First-principles data

Na2O11Ta4 (R-3c), V_O, 36f site at (0.03, 0.28, 0.53); r2SCAN with HSE06 band edges (remark: further charges may be stable); no-phonon line energy for hole trapping by the defect in charge state +1: 4.12 eV; E_rel (h⁺ capture at q = +1): 1.13 eV; mean phonon energy Eph for capture of a hole by the +1 charge state: 56 meV; lower-bound estimate of the Huang–Rhys parameter S for hole trapping in charge state +1: 20.0; classical barrier for nonradiative hole capture in charge state +1: 1.99 eV; emission maximum assuming radiative hole capture by a center of charge +1: 2.99 eV
MoPd3Pt3 (P6_3/m); r²SCAN; magnitude of e²qQ/h at the Pd site: 63.9 MHz; Pd NQR frequency ν_NQR (highest line): 18.6 MHz
Fe5Sn (P-3m1), Sn_Fe^0 (next to 8 Fe and 3 Sn), 36-atom host supercell; AM05; density of electronic states g(E) within roughly 0.4 eV on either side of the Fermi level: 0.768 states/eV per atom; spin polarization P close to the Fermi level: -23.81 %; highest spin moment of any atom: 2.466 μB
thiospinel CuS4V2; r²SCAN; ρ_calc: 4.07 g/cm^3; E_hull (compound itself excluded from the hull): 20 meV per atom; atomization energy per atom: 4.58 eV/atom; N(EF): 0.53 per eV per atom [expt.: density = 4.12 g/cm³ (spinel, X-ray density)]
CuF4Ni (Pc); r2SCAN+U; largest magnetic moment from the spin density integrated over an atomic sphere: 1.75 μB; splitting between spin-up and spin-down bands averaged over the top 1 eV of filled states: 0.029 eV; splitting between spin-up and spin-down bands averaged over the bottom 1 eV of empty states: 0.029 eV; total energy of the lowest non-AM ordering minus that of the lowest AM ordering: 2.1 meV per magnetic atom
Au6Ca2In3 (Cmmm); r²SCAN; absorptive part of the interband relative permittivity at 0.5 eV: 97; absorptive part of the interband relative permittivity at 0.75 eV: 53; absorptive part of the interband relative permittivity at 1 eV: 39; absorptive part of the interband relative permittivity at 1.25 eV: 30; absorptive part of the interband relative permittivity at 1.5 eV: 25; absorptive part of the interband relative permittivity at 2 eV: 13
GaAl2P3 (P3m1), -2.4% biaxial strain in the (0001) plane; DD-RSH-CAM; theoretical Eg^dir: 3.406 eV
Se6Sn5 (C2/m), (001) face; r2SCAN+rVV10; surface formation energy: 0.3 J/m^2
Br6Cu2Sn (R-3), freestanding sheet, number of layers: 2; rVV10; cleaving energy: 0.3 J/m^2
Sc2O2S (P-3m1), holes; r2SCAN+SOC; thermopower at 900 K for a doping level of 1e+18 cm⁻³: 722 uV/K; thermopower at 900 K for a doping level of 1e+19 cm⁻³: 524 uV/K; thermopower at 900 K for a doping level of 1e+20 cm⁻³: 326 uV/K; thermopower at 900 K for a doping level of 1e+21 cm⁻³: 134 uV/K
AgAlSe4Si (I-4), for T = 600 K; r2SCAN+rVV10; lattice thermal conductivity κL: 1.1 W m-1 K-1; lattice contribution to thermal conductivity in the isotopically pure limit: 1.1 W m-1 K-1; lattice contribution to the thermal conductivity with 100 nm grains: 0.80 W m-1 K-1; phonon thermal diffusivity Dph: 0.63 mm²/s; isochoric heat capacity Cv: 1.67 MJ/(m³ K); heat-capacity-weighted anharmonic linewidth (% of frequency): 4.6
Ge2Mn13 (P-1); GGA-PBEsol; enthalpy of formation: 0.0 eV/atom